First-principles data

| crystal | space group | method | result |
|---|---|---|---|
| CrFePt6 | P4/mmm | PBEsol | density 18.39 g/cm³; mean distance to the nearest neighbour 2.731 Å; lattice constant a 3.865 Å; lattice constant c 7.727 Å; mean distance from the Fe site to its 12 nearest neighbours 2.731 Å |
| C17H14O6S | P-1 | r2SCAN+rVV10 | energy above hull 247 meV/atom; cohesive energy 5.12 eV/atom; density 1.55 g/cm³ |
| SrO (100)/SrGeO3 (100) heterojunction, fit 2 | - | r2SCAN+rVV10 with HSE06 band edges | valence offset (film less substrate) 2.33 eV; conduction offset (film less substrate) 1.84 eV |
| CaSn2Sb2 | Cmcm | HSE06 | calculated band gap with spin-orbit coupling 0.00 eV |